DFT results

When α-As$_{2}$Mg$_{3}$ is calculated with r2SCAN+rVV10, the unit cell volume (Z = 16) is 1875 Å³.

We ran r²SCAN on Mo$_{3}$O$_{12}$Y$_{2}$ in No. 167 and found that its unit cell volume (hexagonal axes) is 2217 Å³ and its number of atoms in the cell is 102.

We ran PET-OMat-S (machine-learned potential) on Sc2AlN3 in Immm and found that its cell volume is 127.2 Å³ and its number of atoms in the cell is 12.

When Sb$_{4}$Se$_{3}$Te$_{3}$ in No. 8 is calculated with LDA, the unit cell volume is 569.0 Å³ and the number of formula units Z is 2.

We ran r2SCAN+rVV10 on CuRbS in No. 63 and found that its volume of the unit cell is 350.2 Å³ and its number of formula units Z is 4.

When C$_{10}$H$_{8}$Cl$_{2}$AgI$_{2}$N$_{2}$ in No. 2 is calculated with r2SCAN+D3(BJ), the unit cell volume (25 atoms) is 341.9 Å³.

We ran PET-MAD-S 1.6 (machine-learned potential) on Ta2NbSi6 in C222 and found that its unit cell volume (Z = 2) is 257.8 Å³ and its volume per atom is 14.32 Å³.

We ran GGA-PBEsol on Ag$_{4}$Cu$_{4}$Rh in No. 139 and found that its cell volume V (18 atoms) is 252.2 Å³.

We ran r²SCAN on Nb2V2CN3 in Pm and found that its conventional cell volume is 79.25 Å³ and its number of atoms in the cell is 8.

We ran r2SCAN+rVV10 on SeSn in No. 36 and found that its unit-cell volume is 217.9 Å³, its number of formula units Z is 4 and its volume per atom is 27.24 Å³.

We ran HSE06+D3 on GeOSSrTe in No. 19 and found that its volume of the conventional unit cell is 464.0 Å³ and its number of formula units Z is 4.

We ran GFN1-xTB (tight binding) on Ge$_{2}$SiSn in No. 115 and found that its cell volume V is 100.9 Å³, its number of formula units Z is 1 and its volume per atom is 25.23 Å³.

When Cd$_{3}$N$_{2}$ in No. 164 is calculated with HSE06, the unit cell volume is 75.73 Å³, the number of atoms in the cell is 5 and the volume per atom is 15.15 Å³.

We ran r2SCAN+rVV10 on MgSn2As2 in Cmc21 and found that its unit cell volume is 527.2 Å³ and its number of formula units Z is 4.

When Cd$_{2}$Hg$_{5}$S$_{2}$Te$_{6}$Zn in No. 8 is calculated with SOGGA11, the cell volume is 1116 Å³, the number of formula units Z is 2 and the volume per atom is 34.88 Å³.

When PdGaAl in F-43m is calculated with GGA-PBEsol, the cell volume (12 atoms) is 203.7 Å³.